Calculated properties

r2SCAN run on Ce3GaMnS7 (No. 173), at 300 K finished: κ_L along a = 1.5 W/m-K, phonon thermal conductivity along b = 1.5 W/m-K, lattice thermal conductivity along the c axis = 2.3 W/m-K
r2SCAN+U run on CaF6Ni (No. 148), at 300 K finished: κ_L along a = 1.3 W/m-K, phonon thermal conductivity along b = 1.3 W/m-K, lattice thermal conductivity along the c axis = 1.6 W/m-K
r2SCAN+rVV10 run on InPS3Se (No. 1), at 300 K finished: κ_L along a = 2.8 W/m-K, phonon thermal conductivity along b = 2.7 W/m-K, lattice thermal conductivity along the c axis = 3.0 W/m-K
r2SCAN+rVV10 run on MgTe2Zn (No. 115), at 300 K finished: κ_L along a = 12 W/m-K, phonon thermal conductivity along b = 12 W/m-K, lattice thermal conductivity along the c axis = 11 W/m-K